{"compound": "HfTi2Rh", "space_group": "P4/mmm", "method": "r²SCAN", "energy of formation [eV/atom]": -0.42}
{"compound": "Pt8Cd", "space_group": "I4/mmm, #139", "method": "r²SCAN", "energy of formation [eV/atom]": -0.10}